DFT results

Crystal & Space group & System & Theory & S (AMSET, p = 10¹⁹ cm⁻³, T = 900 K) [μV K⁻¹] & AMSET-calculated p-type power factor maximized over carrier concentration at 900 K [μW/(cm K²)] & AMSET best-axis power factor S²σ at optimal hole doping at 900 K [μW/(cm K²)] & Thermoelectric power factor (PF) anisotropy ratio, best/worst axis, with hole doping optimized for the best axis (AMSET, T = 900 K) & ZT_max (p-type, T = 900 K, κ$_{ph}$ assumed) \\
\hline
trigonal CsAg$_3$S$_2$ & P$\bar{3}$m1, trigonal & temperature: 900, bands: hse06, carriers: holes, doping: 19 & AMSET without the carriers' screening of phonons (r2SCAN's bands fitted to HSE06's, with spin-orbit coupling) & 476 & 4.6 & 6.4 & 6.3 & 0.34 \\